First-principles data

Within r²SCAN, SnCaSr in Pnma (at 300 K) is found to have a median heat-carrier MFP of 25 nm, a median vg (heat carriers) of 1.9 km/s and a median τ of heat-carrying phonons of 13 ps. CoZnSr2O2Se2 in P3m1 (at 300 K) was studied in r²SCAN, where its median heat-carrier MFP equals 20 nm, its median vg (heat carriers) equals 2.0 km/s and its median τ of heat-carrying phonons equals 9.7 ps. MoCuO3F2 in P2_1/m (at 300 K) was studied in r²SCAN, where its median heat-carrier MFP equals 3.4 nm, its median vg (heat carriers) equals 2.7 km/s and its median τ of heat-carrying phonons equals 1.3 ps. Within r²SCAN, IrP3O9 in P-1 (at 300 K) is found to have a median heat-carrier MFP of 51 nm, a median vg (heat carriers) of 2.7 km/s and a median τ of heat-carrying phonons of 16 ps. GaAl2Sb3 in Cc (at 600 K) was studied in r2SCAN+rVV10, where its median heat-carrier MFP equals 520 nm, its median vg (heat carriers) equals 2.5 km/s and its median τ of heat-carrying phonons equals 210 ps. LiLa4AuO8 in Cmmm (at 300 K) was studied in r²SCAN, where its median heat-carrier MFP equals 20 nm, its median vg (heat carriers) equals 2.9 km/s and its median τ of heat-carrying phonons equals 7.2 ps. ScRhTe in F-43m (at 600 K) was studied in r²SCAN, where its median heat-carrier MFP equals 23 nm, its median vg (heat carriers) equals 2.5 km/s and its median τ of heat-carrying phonons equals 7.8 ps. TiRhCa2O6 in P2_1/c (at 600 K) was studied in r²SCAN, where its median heat-carrier MFP equals 17 nm, its median vg (heat carriers) equals 4.0 km/s and its median τ of heat-carrying phonons equals 3.1 ps. Lu4Sr3O9 in R3 (at 300 K) was studied in r²SCAN, where its median heat-carrier MFP equals 79 nm, its median vg (heat carriers) equals 2.6 km/s and its median τ of heat-carrying phonons equals 20 ps. Within r²SCAN, Be2Si2AsP3 in C2 (at 600 K) is found to have a median heat-carrier MFP of 220 nm, a median vg (heat carriers) of 4.2 km/s and a median τ of heat-carrying phonons of 49 ps. Within r2SCAN+rVV10, Sn2Zn2SbP3 in C2 (at 600 K) is found to have a median heat-carrier MFP of 100 nm, a median vg (heat carriers) of 2.4 km/s and a median τ of heat-carrying phonons of 42 ps. Within r2SCAN+rVV10, YOCl in R-3m (at 300 K) is found to have a median heat-carrier MFP of 48 nm, a median vg (heat carriers) of 3.0 km/s and a median τ of heat-carrying phonons of 14 ps.